DFT results

## AlAgCo2 (No. 156), (11-20)-oriented surface, film thickness 4.0 Å
r2SCAN+rVV10 results
remark: doubtful: it includes the strain energy of another functional's geometry
surface energy: 1.84 J/m²